First-principles data

At the r²SCAN level, TiVB4 (space group R-3m) shows a total spin moment of 0.00 μB per formula unit. According to r²SCAN, Pd3H2 (space group Immm) has a net moment of 0.00 μB/formula unit. At the r2SCAN+rVV10 level, tetragonal BiFeO3 shows a net moment per formula unit of 0.00 μB. At the r²SCAN level, Fe9Al8In4 (space group P1) (remark: another spin order may be lower) shows a total magnetic moment per formula unit of 19.02 μ_B.